Calculations on rhombohedral Am₃O₃S [R3̄] with r2SCAN yield an energy above the hull (EAH) of 39 meV atom⁻¹, an E_coh per atom of 5.52 eV atom⁻¹, a N(EF) of 0.85 per eV per atom, an unrenormalised electronic heat capacity coefficient of 14.00 mJ/(mol K²), a density ρ of 9.86 g/cm3 and a ΔHf (incl. SOC) of -2.955 eV atom⁻¹.

With r2SCAN, we obtain for Sr2IrGa7 [P-4m2] an energy above the hull (EAH) of 82 meV atom⁻¹, an E_coh per atom of 3.53 eV atom⁻¹, a N(EF) of 0.42 per eV per atom, an unrenormalised electronic heat capacity coefficient of 9.8 mJ/(mol K²), a density ρ of 7.06 g/cm3 and a ΔHf (incl. SOC) of -0.468 eV atom⁻¹.

With r2SCAN+rVV10, we obtain for tetragonal Bi₂La₄Ru [I4/mmm] an energy above the hull (EAH) of 99 meV atom⁻¹, an E_coh per atom of 4.90 eV atom⁻¹, a N(EF) of 0.71 per eV per atom, an unrenormalised electronic heat capacity coefficient of 11.76 mJ/(mol K²), a density ρ of 7.59 g/cm3 and a ΔHf (incl. SOC) of -0.780 eV atom⁻¹.

With r2SCAN, we obtain for tetragonal InPt₅Zn₄ [P4/mmm] an energy above the hull (EAH) of 46 meV atom⁻¹, an E_coh per atom of 4.25 eV atom⁻¹, a N(EF) of 0.21 per eV per atom, an unrenormalised electronic heat capacity coefficient of 5.0 mJ/(mol K²), a density ρ of 15.16 g/cm3 and a ΔHf (incl. SOC) of -0.551 eV atom⁻¹.